Calculated properties

Formula & Symmetry & Theory & Volume of the unit cell [Å³] & Number of formula units Z \\
\hline
tetragonal CdFeO$_{2}$ & P4/mmm & PBEsol & 45.85 & 1 \\
orthorhombic Pb$_{2}$Mg$_{2}$S$_{3}$Se & Pmm2 & HISS+SOC & 234.2 & 1 \\